Within r2SCAN, SrRuO3 (C2/m) (at 300 K) is found to have a median mean free path of heat carriers of 36 nm, a median group speed of heat-conducting phonon modes of 3.3 km/s and a median heat-carrier lifetime of 10 ps. Within r2SCAN, CaAlAsO (#186) (T = 600 K) is found to have a median mean free path of heat carriers of 15 nm, a median group speed of heat-conducting phonon modes of 3.0 km/s and a median heat-carrier lifetime of 4.6 ps. Within r2SCAN, Li2SrGeS4 (#121) (T = 600 K) is found to have a median mean free path of heat carriers of 9.4 nm, a median group speed of heat-conducting phonon modes of 2.6 km/s and a median heat-carrier lifetime of 3.6 ps. CsErZnTe3 (Cmcm) (at 300 K) was studied in r2SCAN+rVV10, where its median mean free path of heat carriers equals 17 nm, its median group speed of heat-conducting phonon modes equals 1.4 km/s and its median heat-carrier lifetime equals 12 ps. Within r2SCAN, Cd2V2O7 (C2/m) (at 300 K) is found to have a median mean free path of heat carriers of 14 nm, a median group speed of heat-conducting phonon modes of 2.3 km/s and a median heat-carrier lifetime of 5.3 ps. ZnGa2Te2Se2 (P1) (at 600 K) was studied in r2SCAN+rVV10, where its median mean free path of heat carriers equals 48 nm, its median group speed of heat-conducting phonon modes equals 2.0 km/s and its median heat-carrier lifetime equals 22 ps. Within r2SCAN, MnV2Se2S2 (#12) (T = 600 K) is found to have a median mean free path of heat carriers of 9.6 nm, a median group speed of heat-conducting phonon modes of 2.8 km/s and a median heat-carrier lifetime of 3.4 ps. Sr3GeO (#62) (T = 300 K) was studied in r2SCAN+rVV10, where its median mean free path of heat carriers equals 6.5 nm, its median group speed of heat-conducting phonon modes equals 2.0 km/s and its median heat-carrier lifetime equals 4.1 ps. Within r2SCAN+rVV10, GaOCl (#59) (T = 300 K) is found to have a median mean free path of heat carriers of 62 nm, a median group speed of heat-conducting phonon modes of 3.4 km/s and a median heat-carrier lifetime of 19 ps. NaFe(SeO4)2 (#12) (T = 300 K) was studied in r2SCAN+U, where its median mean free path of heat carriers equals 5.5 nm, its median group speed of heat-conducting phonon modes equals 2.5 km/s and its median heat-carrier lifetime equals 2.5 ps. Within r2SCAN, the copper platinum fluoride CuPtF6 (#9) (T = 600 K) is found to have a median mean free path of heat carriers of 5.7 nm, a median group speed of heat-conducting phonon modes of 1.9 km/s and a median heat-carrier lifetime of 2.9 ps. BiMg2IrO8 (Cmmm) (at 300 K) was studied in r2SCAN, where its median mean free path of heat carriers equals 60 nm, its median group speed of heat-conducting phonon modes equals 3.0 km/s and its median heat-carrier lifetime equals 17 ps. Within r2SCAN, MgGa2SiN4 (#121) (T = 300 K) is found to have a median mean free path of heat carriers of 300 nm, a median group speed of heat-conducting phonon modes of 5.0 km/s and a median heat-carrier lifetime of 50 ps. the zinc indium vanadium oxide ZnIn2VO6 (#1) (T = 300 K) was studied in r2SCAN+U, where its median mean free path of heat carriers equals 54 nm, its median group speed of heat-conducting phonon modes equals 3.0 km/s and its median heat-carrier lifetime equals 15 ps. Within r2SCAN, Sr3NF3 (#221) (T = 300 K) is found to have a median mean free path of heat carriers of 24 nm, a median group speed of heat-conducting phonon modes of 2.7 km/s and a median heat-carrier lifetime of 8.9 ps. the zinc gallium aluminum selenide ZnGaAlSe4 (#82) (T = 300 K) was studied in r2SCAN, where its median mean free path of heat carriers equals 110 nm, its median group speed of heat-conducting phonon modes equals 2.2 km/s and its median heat-carrier lifetime equals 47 ps. Within r2SCAN+U, the nickel platinum fluoride NiPtF6 (#163) (T = 600 K) is found to have a median mean free path of heat carriers of 16 nm, a median group speed of heat-conducting phonon modes of 2.3 km/s and a median heat-carrier lifetime of 6.5 ps. BiCu2O2(PO4) (#62) (T = 300 K) was studied in r2SCAN, where its median mean free path of heat carriers equals 11 nm, its median group speed of heat-conducting phonon modes equals 2.2 km/s and its median heat-carrier lifetime equals 6.6 ps. Within r2SCAN, YBO3 (#2) (T = 600 K) is found to have a median mean free path of heat carriers of 7.3 nm, a median group speed of heat-conducting phonon modes of 3.3 km/s and a median heat-carrier lifetime of 1.7 ps. reedmergnerite (NaSi3BO8) (T = 300 K) was studied in r2SCAN, where its median mean free path of heat carriers equals 33 nm, its median group speed of heat-conducting phonon modes equals 3.7 km/s and its median heat-carrier lifetime equals 6.9 ps. Within r2SCAN, Sc2TeO6 (#150) (T = 300 K) is found to have a median mean free path of heat carriers of 63 nm, a median group speed of heat-conducting phonon modes of 3.4 km/s and a median heat-carrier lifetime of 15 ps. Within r2SCAN+U, the zinc manganese chromium oxide ZnMnCr2O6 (#146) (T = 300 K) is found to have a median mean free path of heat carriers of 95 nm, a median group speed of heat-conducting phonon modes of 4.1 km/s and a median heat-carrier lifetime of 18 ps. Within r2SCAN, D019 Ti3In (P63/mmc) (at 600 K) is found to have a median mean free path of heat carriers of 11 nm, a median group speed of heat-conducting phonon modes of 2.7 km/s and a median heat-carrier lifetime of 4.0 ps. Within r2SCAN, NdEr3S6 (P21/m) (at 600 K) is found to have a median mean free path of heat carriers of 18 nm, a median group speed of heat-conducting phonon modes of 2.2 km/s and a median heat-carrier lifetime of 8.3 ps. ZrSe2 (R-3m) (at 600 K) was studied in r2SCAN+rVV10, where its median mean free path of heat carriers equals 33 nm, its median group speed of heat-conducting phonon modes equals 2.8 km/s and its median heat-carrier lifetime equals 9.5 ps. Within r2SCAN, Sr2NdBiO6 (P21/c) (at 300 K) is found to have a median mean free path of heat carriers of 30 nm, a median group speed of heat-conducting phonon modes of 2.7 km/s and a median heat-carrier lifetime of 8.1 ps. monoclinic AlNbO4 (T = 600 K) was studied in r2SCAN, where its median mean free path of heat carriers equals 29 nm, its median group speed of heat-conducting phonon modes equals 4.0 km/s and its median heat-carrier lifetime equals 5.9 ps. Hf2FeNiBi2 intermetallic (#122) (T = 600 K) was studied in r2SCAN, where its median mean free path of heat carriers equals 22 nm, its median group speed of heat-conducting phonon modes equals 2.1 km/s and its median heat-carrier lifetime equals 9.0 ps. La(CN2)F (#63) (T = 300 K) was studied in r2SCAN, where its median mean free path of heat carriers equals 13 nm, its median group speed of heat-conducting phonon modes equals 2.8 km/s and its median heat-carrier lifetime equals 4.4 ps. Within r2SCAN, Cu (Fm-3m) (at 600 K) is found to have a median mean free path of heat carriers of 4.0 nm, a median group speed of heat-conducting phonon modes of 2.5 km/s and a median heat-carrier lifetime of 1.4 ps. MgCr2S4 (Fd-3m) (at 600 K) was studied in r2SCAN, where its median mean free path of heat carriers equals 60 nm, its median group speed of heat-conducting phonon modes equals 3.4 km/s and its median heat-carrier lifetime equals 15 ps. Within r2SCAN+rVV10, the rubidium manganese selenide Rb2MnSe2 (#72) (T = 300 K) is found to have a median mean free path of heat carriers of 12 nm, a median group speed of heat-conducting phonon modes of 1.5 km/s and a median heat-carrier lifetime of 6.5 ps.